Calculated properties

Sc2InN3 (space group C2/m) by DFT (r2SCAN) → total spin moment per formula unit 0.00 μB
La2MoN4 (space group P21) by r2SCAN+rVV10 → total spin moment per formula unit 0.00 μB
UNpOsB6 (space group Pbam) by DFT (r2SCAN) → total spin moment per formula unit 0.00 μB
CuCoOS (space group Cm) by DFT-PBEsol → total spin moment per formula unit 0.00 μB
Li3TeI (space group P-3m1) by r2SCAN+rVV10 → total spin moment per formula unit 0.00 μB
Zr3Ir6Fe2Co (space group C2/m) by DFT (r2SCAN) (remark: doubtful: it relaxed to a cell whose proportions differ from the given one's by over 8%; another spin order may be lower) → total spin moment per formula unit 9.58 μB
NaY2InSe4 (space group C2/m) by r2SCAN+rVV10 → total spin moment per formula unit 0.00 μB
La4Cr3O6I6 (space group Pm) by r2SCAN+U (remark: the magnetic order is undecided) → total spin moment per formula unit 4.00 μB
Re3FeAs10 (space group P-1) by DFT-PBE (remark: another spin order may be lower) → total spin moment per formula unit 0.8 μB
SnP2N4 (space group Cmm2) by r2SCAN+rVV10 → total spin moment per formula unit 0.00 μB
Zn2SiS2 (space group Cm) by DFT (r2SCAN) → total spin moment per formula unit 0.00 μB
Mn2Rh (space group I4/mmm) by r2SCAN+rVV10 → total spin moment per formula unit 0.00 μB
Na3U2NpN6 (space group C2/m) by DFT (r2SCAN) → total spin moment per formula unit 4.00 μB
FePdAu2 (space group P4/mmm) by DFT (r2SCAN) → total spin moment per formula unit 3.38 μB
CuZn2GaS4 (space group I-4) by DFT (r2SCAN) → total spin moment per formula unit 0.00 μB
KMn2O3(OH) (space group P2_1/m) by r2SCAN+U+rVV10 → total spin moment per formula unit 0.00 μB